Computed values

At the r2SCAN level, monoclinic Ga$_2$TiSc$_8$ (space group No. 12) shows an electric field gradient V$_{zz}$ at Ti of -1.67 ×10²¹ V/m², an EFG asymmetry parameter η at the Ti site of 0.55, a Ti quadrupolar coupling magnitude of 9.98 MHz, a highest NQR transition frequency for Ti of 2.07 MHz, an electric field gradient V$_{zz}$ at Ga of 0.86 ×10²¹ V/m² and an EFG asymmetry parameter η at the Ga site of 0.85.

At the r2SCAN level, NaLiTi3O7 (space group Fmmm) shows a ⟨q$_{Bader}$⟩(Na) of 0.90 e, a ⟨q$_{Bader}$⟩(Li) of 0.91 e, a ⟨q$_{Bader}$⟩(Ti) of 2.33 e and a ⟨q$_{Bader}$⟩(O) of -1.26 e.

At the r2SCAN level, monoclinic Ga$_6$In$_2$Zn (space group No. 10) shows a CIELAB lightness of 94, an a* of 0.00, a CIELAB b* of -1 and a CIE 1976 a,b chroma of 1.

According to r²SCAN+rVV10, a-Zn-In-O (cation ratio Zn:In = 79:21) (remark: a learned potential made the glass) has a specific heat capacity in the harmonic approximation at 500 K of 0.517 J/g·K and a specific heat capacity in the harmonic approximation at 600 K of 0.530 J/g·K.

According to PBE0, tetragonal Nd$_{10}$OSe$_{14}$ (space group No. 142) has a formation energy from the elements of -2.28 eV/atom.

According to r2SCAN, CaPd4 (space group Imma) has a R(450 nm) of 52 %, a R(550 nm) of 56 %, a R(633 nm) of 57 % and a R(650 nm) of 57 %.

At the SevenNet-0 (machine-learned potential) level, FePtPd3Ir3 (space group Pmm2) shows a B$_0$ of 205 GPa.

At the ωB97X level, rhombohedral BaTiO3 (space group R3m) (-1.6% uniaxial strain along [1-100]) shows a calculated direct band gap of 8.966 eV. In the lab, unstrained BaTiO3 (P4mm) shows a smallest direct gap of 3.05 eV (298 K, optical absorption).